Calculated properties

r²SCAN gives ThCr2Si2-type SrCo₂P₂ (remark: the magnetic order is undecided) a total magnetic moment of 1.15 μB per formula unit.
r²SCAN predicts that CoRh₂O₄ (Fd-3m, cubic) has a total magnetic moment of 0.00 μB per formula unit.
r²SCAN predicts that CsPd₂Cu₂As₂ (P6₃/mmc, hexagonal) has a total magnetic moment of 0.00 μB per formula unit.
r2SCAN+rVV10 gives Rb₂MgSiS₄ (C2, monoclinic) a total magnetic moment of 0.00 μB per formula unit.
LDA (VWN) predicts that Ir₂RhCo₄Ni (P4/mmm, tetragonal) has a total magnetic moment of 3.53 μB per formula unit.
BEEF-vdW predicts that Ti₂Fe₂Rh₂ZnAl (P-4m2, tetragonal) has a total magnetic moment of 0.32 μB per formula unit.
LDA (VWN) predicts that Mn7CrCo4Ge4 (P-43m) (remark: doubtful; another spin order may be lower) has a total magnetic moment of 11.01 μB per formula unit.
r2SCAN0 predicts that ScInF₆ (Fm-3m, cubic) has a total magnetic moment of 0.00 μB per formula unit.